First-principles data

Q: What does DFT (r2SCAN) give for CaAuGa3 [Cmcm]?
A: The 450 nm reflectance is 53 %, the 550 nm reflectance is 56 %, the 633 nm reflectance is 56 % and the 650 nm reflectance is 57 %.

Q: What does DFT (r2SCAN) give for RuGa6 [Cmcm]?
A: The 450 nm reflectance is 60 %, the 550 nm reflectance is 62 %, the 633 nm reflectance is 64 % and the 650 nm reflectance is 64 %.

Q: What does DFT (r2SCAN) give for monoclinic Ag₅SnSe₆ [#12]?
A: The 450 nm reflectance is 24 %, the 550 nm reflectance is 26 %, the 633 nm reflectance is 41 % and the 650 nm reflectance is 45 %.

Q: What does r²SCAN+rVV10 give for monoclinic PdSbSe₃ [#11]?
A: The 450 nm reflectance is 49 %, the 550 nm reflectance is 54 %, the 633 nm reflectance is 53 % and the 650 nm reflectance is 52 %.

Task: estimate the DFT (r2SCAN) result for MnCuAuGa [F-43m].
Answer: 450 nm reflectance 44 %, 550 nm reflectance 44 %, 633 nm reflectance 59 % and 650 nm reflectance 62 %

Q: What does r²SCAN+rVV10 give for SrLa2Te3 [P-3m1]?
A: The 450 nm reflectance is 16 %, the 550 nm reflectance is 15 %, the 633 nm reflectance is 19 % and the 650 nm reflectance is 19 %.

Task: estimate the DFT (r2SCAN) result for monoclinic Ag₃Au₄Zn₂ [#12].
Answer: 450 nm reflectance 58 %, 550 nm reflectance 84 %, 633 nm reflectance 89 % and 650 nm reflectance 90 %

Q: What does DFT (r2SCAN) give for Mg2Zn [P-62m]?
A: The 450 nm reflectance is 86 %, the 550 nm reflectance is 86 %, the 633 nm reflectance is 85 % and the 650 nm reflectance is 85 %.

Q: What does DFT (r2SCAN) give for rhombohedral KHf₄CN₄ [#166]?
A: The 450 nm reflectance is 21 %, the 550 nm reflectance is 25 %, the 633 nm reflectance is 28 % and the 650 nm reflectance is 29 %.

Q: What does DFT (r2SCAN) give for hexagonal NbMnSi [#189]?
A: The 450 nm reflectance is 49 %, the 550 nm reflectance is 51 %, the 633 nm reflectance is 53 % and the 650 nm reflectance is 53 %.

Task: estimate the DFT (r2SCAN) result for monoclinic Pt₅As [#12].
Answer: 450 nm reflectance 55 %, 550 nm reflectance 60 %, 633 nm reflectance 63 % and 650 nm reflectance 63 %

Q: What does r²SCAN+rVV10 give for monoclinic Y₄BiAs₂Te [#10]?
A: The 450 nm reflectance is 36 %, the 550 nm reflectance is 32 %, the 633 nm reflectance is 33 % and the 650 nm reflectance is 33 %.

Task: estimate the DFT (r2SCAN) result for La2Pd3AuSb4 [P-4m2].
Answer: 450 nm reflectance 50 %, 550 nm reflectance 53 %, 633 nm reflectance 52 % and 650 nm reflectance 51 %

Q: What does DFT (r2SCAN) give for Mn3Ni9Ga3Al [Pm-3m]?
A: The 450 nm reflectance is 48 %, the 550 nm reflectance is 51 %, the 633 nm reflectance is 49 % and the 650 nm reflectance is 49 %.

Q: What does DFT (r2SCAN) give for tetragonal CaNi₄As₃ [#123]?
A: The 450 nm reflectance is 41 %, the 550 nm reflectance is 45 %, the 633 nm reflectance is 49 % and the 650 nm reflectance is 50 %.

Q: What does DFT (r2SCAN) give for rhombohedral YMg₂Au₄Sn [#166]?
A: The 450 nm reflectance is 66 %, the 550 nm reflectance is 63 %, the 633 nm reflectance is 63 % and the 650 nm reflectance is 62 %.

Task: estimate the DFT (r2SCAN) result for trigonal TiTaMo [#156].
Answer: 450 nm reflectance 52 %, 550 nm reflectance 53 %, 633 nm reflectance 58 % and 650 nm reflectance 59 %

Task: estimate the DFT (r2SCAN) result for HfZr [C2/m].
Answer: 450 nm reflectance 59 %, 550 nm reflectance 62 %, 633 nm reflectance 59 % and 650 nm reflectance 59 %

Task: estimate the DFT (r2SCAN) result for YPtZn11 [C2/m].
Answer: 450 nm reflectance 56 %, 550 nm reflectance 58 %, 633 nm reflectance 66 % and 650 nm reflectance 67 %

Q: What does DFT (r2SCAN) give for tetragonal PuGa₆ [#125]?
A: The 450 nm reflectance is 62 %, the 550 nm reflectance is 60 %, the 633 nm reflectance is 60 % and the 650 nm reflectance is 60 %.

Task: estimate the DFT (r2SCAN) result for LaHfCu10 [Pmmm].
Answer: 450 nm reflectance 48 %, 550 nm reflectance 54 %, 633 nm reflectance 59 % and 650 nm reflectance 61 %

Q: What does DFT (r2SCAN) give for cubic Ca₂PdAg [#225]?
A: The 450 nm reflectance is 45 %, the 550 nm reflectance is 73 %, the 633 nm reflectance is 77 % and the 650 nm reflectance is 78 %.

Task: estimate the DFT (r2SCAN) result for cubic barium bismuthate [#225].
Answer: 450 nm reflectance 12 %, 550 nm reflectance 6 %, 633 nm reflectance 20 % and 650 nm reflectance 25 %

Task: estimate the DFT (r2SCAN) result for rhombohedral Ca₂Mg₃Ga [#166].
Answer: 450 nm reflectance 59 %, 550 nm reflectance 75 %, 633 nm reflectance 75 % and 650 nm reflectance 74 %